Calculated properties

Crystal; Symmetry; System; Functional; Remark; Result
K₆PaO₆; R-3; -; r2SCAN; -; "electron density of states mass 10 m_e; effective density of conduction states at 300 K 8.2e+20 per cm³; distance to the next conduction band of its spin 2.86 eV; distance to the conduction bottom of the other spin 2.85 eV; hole mass 29 m_e; hole density of states mass 17 m_e"
Fe₇Pd₂; P-3m1; -; PBEsol; -; "density 9.114 g/cm³; mean distance to the nearest neighbour 2.466 Å; lattice constant a 4.106 Å; lattice constant c 7.535 Å; mean distance from the Pd site to its 8 nearest neighbours 2.528 Å"
Sc₇CCl₁₂; R3; -; r2SCAN; -; field gradient Vzz (C) 0.02 ×10²¹ V/m²
CaSc₂Se₄; P2/m; -; r2SCAN + SOC; The undoped crystal's own electrons and holes change the coefficient by 10 μV/K or more up to 10¹⁸ per cm³ at 900 K, and the second set's often at heavier doping and lower temperature too. Those values hang on the gap, and on giving electrons and holes the same relaxation time. r2SCAN usually makes a gap too narrow. HSE06 gives these bands a gap of 1.42 eV; "undoped conductivity over relaxation time (best conducting, 600 K) 0.00076 ×10¹⁸ per Ω m s; undoped conductivity over relaxation time (best conducting, 900 K) 0.030 ×10¹⁸ per Ω m s; undoped conductivity over relaxation time (second, 600 K) 0.00068 ×10¹⁸ per Ω m s; undoped conductivity over relaxation time (second, 900 K) 0.025 ×10¹⁸ per Ω m s; undoped conductivity over relaxation time (third, 600 K) 0.00028 ×10¹⁸ per Ω m s; undoped conductivity over relaxation time (third, 900 K) 0.011 ×10¹⁸ per Ω m s"
SrCaMgAl; F-43m; -; r2SCAN; -; bulk modulus 30 GPa
monoclinic ZrO2; P21/c; N on O's site next to interstitial F; HSE06; "N_O–F_i(+4) can rearrange into a lower defect; the host may rearrange around N_O–F_i(+4); N_O–F_i can rearrange into a lower defect"; net spin moment (charge +4) 0 μB
CaRhSn₂; Cmcm; neutral missing tin atom, in the tin-rich limit; r2SCAN; -; defect formation energy 1.62 eV
CaTiGe₂O₇; C2; -; GW (G0W0@r2SCAN); -; "calculated least direct gap 5.73 eV; quasiparticle weight at valence top 0.76; quasiparticle weight at conduction bottom 0.74; calculated band gap with spin-orbit coupling 5.68 eV; calculated least direct gap with spin-orbit coupling 5.73 eV"
Ca₂PdPt₄Ge₃; P-4m2; -; r2SCAN; -; states at Fermi level with spin-orbit coupling 0.42 per eV per atom
Ba₂ZnN₂; I4/mmm; barium-on-zinc antisite defect; DD-RSH-CAM; -; "transition level above valence band (+2/+1) 0.06 eV; transition level below conduction band (+2/+1) 1.60 eV; transition level above valence band (+1/0) 0.82 eV; transition level below conduction band (+1/0) 0.85 eV"
CeMn₂Si₂; I4/mmm; -; r2SCAN; -; site moments (Ce) 0.90 μB
Y₂Fe₂Rh₃B₄; Fmmm; -; r2SCAN; -; states at the Fermi level 0.37 per eV per atom
NbGa₂; Pnma; -; r2SCAN; -; bulk modulus 143 GPa
AlNbO₄; C2/m; -; r2SCAN; -; "mean Bader basin volume (Al) 3.3 Å³; mean Bader basin volume (Nb) 9.4 Å³; mean Bader basin volume (O) 14.3 Å³"
Ta₃Nb₂B₆; Cmmm; -; r2SCAN; -; "states at the Fermi level per eV per atom of its element (Ta 5d) 0.41; states at the Fermi level per eV per atom of its element (Nb 4d) 0.54; states at the Fermi level per eV per atom of its element (B 2p) 0.064"
Ta₈Rh; I4/mmm; -; r2SCAN; -; "interband ε2 (3 eV) 15; interband ε2 (5 eV) 13"
GaAl4As4Sb; I-4m2; -; r2SCAN; -; mean electron mass 0.16 electron masses
Sr₁₆V₈O₃₁; P1; -; r2SCAN+U shifted to the HSE06 gap; -; "refractive index at 589 nm (at 59° from b) 2.29; refractive index at 589 nm (at 24° from a) 2.16; refractive index at 589 nm (at 31° from b) 3.54"
Sr₂CdIrO₆; C2/m; -; r2SCAN shifted to the HSE06 gap; -; "refractive index at long wavelengths 2.39; electronic permittivity 5.71; refractive index at 589 nm 2.85; birefringence at long wavelengths 0.061; birefringence at 589 nm 0.395; onset of direct absorption at 1 per μm 2.14 eV"
BaYCo₄O₇; Cc; -; r2SCAN+U; -; "energy above hull 6 meV/atom; density 5.38 g/cm³"
C₈H₁₂; C2/c; -; PET-MAD-S 1.6+D3(BJ) (machine-learned potential); without LO-TO splitting; top optical phonon 3199 cm⁻¹
non-crystalline Ge17Se48Te35; -; -; r2SCAN+rVV10; "a learned potential made the glass; its conductivities tend to be high"; "Cahill-Pohl minimum thermal conductivity at 300 K 0.24 W/(m K); Cahill-Pohl minimum thermal conductivity at high temperature 0.24 W/(m K); longitudinal speed of sound 2.14 km/s; transverse speed of sound 1.15 km/s"
(0001)-oriented LaBiO₃ surface; R-3; 9.9 Å thick film; MS0; -; surface ionization energy 2.23 eV
C₁₇H₁₃ClO₂; P2₁; -; r2SCAN+rVV10; -; energy of formation -0.09 eV per atom